[r²SCAN] Ni4In3Ga2 (space group C2/m, no. 12): mean Bader basin volume V_Bader of Ni = 14.1 Å3, mean Bader basin volume V_Bader of In = 18.9 Å3, mean Bader basin volume V_Bader of Ga = 14.4 Å3
[r²SCAN] PuZn3P3 (space group Cmcm, no. 63): mean Bader basin volume V_Bader of Pu = 20.2 Å3, mean Bader basin volume V_Bader of Zn = 14.4 Å3, mean Bader basin volume V_Bader of P = 24.4 Å3
[r²SCAN] Cs2RbNp3O12 (space group R-3m, no. 166): mean Bader basin volume V_Bader of Cs = 37.9 Å3, mean Bader basin volume V_Bader of Rb = 24.9 Å3, mean Bader basin volume V_Bader of Np = 13.4 Å3, mean Bader basin volume V_Bader of O = 16.8 Å3
[r2SCAN+rVV10] Tl2DyInI6 (space group R3, no. 146): mean Bader basin volume V_Bader of Tl = 35.0 Å3, mean Bader basin volume V_Bader of Dy = 17.3 Å3, mean Bader basin volume V_Bader of In = 31.4 Å3, mean Bader basin volume V_Bader of I = 52.1 Å3